Computed values

Within HSE, BaGa2SiS6 (P1) is found to have a ΔH$_f$ of -1.17 eV/atom.
Within r2SCAN+rVV10, In$_2$Ca$_3$As$_4$ (Pnnm, No. 58) is found to have a ΔH$_f$ of -1.04 eV/atom.
Experiment gives KClO3 (P21/m) a formation enthalpy of -93.5 kcal/mol (monoclinic, 298 K). Within r2SCAN0, monoclinic KClO3 (P21/m) is found to have a ΔH$_f$ of -0.75 eV/atom.
Within r2SCAN+rVV10, Sc$_4$Y$_2$Te$_9$ (P$\bar{3}$c1, No. 165) is found to have a ΔH$_f$ of -1.47 eV/atom.